Crystal & Space group & Method & Formation energy [eV/atom] \\
\hline
Cu5RuAl6 intermetallic & Cmmm & PET-OMat-S (machine-learned potential) & -0.3 \\